{"formula": "Be in place of Ga at the interface of Pt(001) on GaAs(001)", "case": "1.56×10¹⁴ per cm²", "xc": "HSE", "remark": "a nearly equal site gives another shift; the reference site may not be converged; a lone dopant may differ; an idealized interface; the same calculation in r2SCAN failed its lab check on Si and Ge", "interface segregation energy with respect to a bulk-like site in GaAs [eV]": -0.57}
{"formula": "C substituting for N at the Pd(001)/GaN(0001) interface", "case": "2D concentration of 1.42×10¹⁴ atoms per cm²", "xc": "HSE", "remark": "the reference site may not be converged; a lone dopant may differ; an idealized interface; the same calculation in r2SCAN failed its lab check on Si and Ge", "interface segregation energy with respect to a bulk-like site in GaN [eV]": -1.37}
{"formula": "Si(111)/TiSi(001) heterointerface with N atoms occupying Si sites", "case": "2D concentration of 1.95×10¹⁴ atoms per cm²", "xc": "HSE", "remark": "another sort of site lies lower; the contact is strongly strained; a lone dopant may differ; an idealized interface; the same calculation in r2SCAN failed its lab check", "dopant segregation energy (interface minus Si bulk) [eV]": -1.71, "interface segregation energy with respect to a bulk-like site in TiSi [eV]": -1.23, "impurity energy in bulk TiSi relative to bulk silicon [eV]": -0.48}
{"formula": "F in an interstitial site at the interface between NiSi(100) and the Si(111) substrate", "case": "2D concentration of 1.3×10¹⁴ atoms per cm²", "xc": "HSE", "remark": "another sort of site lies lower; the contact is strongly strained; an idealized interface; the same calculation in r2SCAN failed its lab check", "dopant segregation energy (interface minus Si bulk) [eV]": -1.35, "interface segregation energy with respect to a bulk-like site in NiSi [eV]": -2.93, "impurity energy in bulk NiSi relative to bulk silicon [eV]": 1.58}
{"formula": "N in place of Ge or Si at the interface of NiSi0.5Ge0.5(010) on Si0.5Ge0.5(001)", "case": "1.62×10¹⁴ per cm²", "xc": "r²SCAN", "remark": "another sort of site lies lower; a lone dopant may differ; an idealized interface; this method failed its lab check", "interface segregation energy with respect to a bulk-like site in Si0.5Ge0.5 [eV]": -1.71, "interface segregation energy with respect to a bulk-like site in NiSi0.5Ge0.5 [eV]": -2.57, "partitioning energy (bulk NiSi0.5Ge0.5 minus bulk Si0.5Ge0.5) [eV]": 0.86, "dopant-induced shift of the electron Schottky barrier [eV]": -0.04}
{"formula": "Si(111)/Er3Si5(0001) heterointerface with B atoms occupying Si sites", "case": "2D concentration of 1.3×10¹⁴ atoms per cm²", "xc": "HSE", "remark": "another sort of site lies lower; the reference site may not be converged; an idealized interface; the same calculation in r2SCAN failed its lab check", "dopant segregation energy (interface minus Si bulk) [eV]": -0.64, "interface segregation energy with respect to a bulk-like site in Er3Si5 [eV]": -0.02, "impurity energy in bulk Er3Si5 relative to bulk silicon [eV]": -0.61}
{"formula": "Si(001)/ScSi(010) heterointerface with Sn atoms occupying Si sites", "case": "2D concentration of 0.42×10¹⁴ atoms per cm²", "xc": "r²SCAN", "remark": "an idealized interface; this method failed its lab check", "dopant segregation energy (interface minus Si bulk) [eV]": -0.05, "interface segregation energy with respect to a bulk-like site in ScSi [eV]": -0.21}
{"formula": "C in place of Si at the interface of Er3Si5(0001) on Si(111)", "case": "0.65×10¹⁴ per cm²", "xc": "r²SCAN", "remark": "another sort of site lies lower; an idealized interface; this method failed its lab check", "dopant segregation energy (interface minus Si bulk) [eV]": -0.07, "interface segregation energy with respect to a bulk-like site in Er3Si5 [eV]": -0.64, "dopant-induced shift of the electron Schottky barrier [eV]": 0.02}
{"formula": "Mg_Ga at the Pt(001)/GaAs(001) interface", "case": "2D concentration of 0.78×10¹⁴ atoms per cm²", "xc": "r²SCAN", "remark": "the reference site may not be converged; an idealized interface; this method failed its lab check on Si and Ge", "interface segregation energy with respect to a bulk-like site in GaAs [eV]": -0.54}
{"formula": "substitutional Ge on the Si site at the GaP/Si(001) interface", "case": "2D concentration of 1.69×10¹⁴ atoms per cm²", "xc": "HSE", "dopant segregation energy (interface minus Si bulk) [eV]": -0.03, "band offset shift (GaP − Si) [eV]": -0.01}
{"formula": "H as an interstitial at the interface of GeO2 on Ge(001)", "case": "1.55×10¹⁴ per cm²", "xc": "HSE", "remark": "a nearly equal site gives another shift; an idealized interface; this method failed its lab check", "dopant segregation energy (interface minus Ge bulk) [eV]": -1.09, "upward shift of the GeO2 band edges relative to germanium caused by the dopant [eV]": -0.88}
{"formula": "In_Ga at the Pd(001)/GaAs(001) interface", "case": "2D concentration of 1.56×10¹⁴ atoms per cm²", "xc": "HSE", "remark": "an idealized interface; the same calculation in r2SCAN failed its lab check on Si and Ge", "interface segregation energy with respect to a bulk-like site in GaAs [eV]": -0.09}